At the r²SCAN level, tetragonal AsS3Sc4 [I4/mmm] shows a unit cell volume of 294.7 Å³ and a number of atoms in the cell of 16.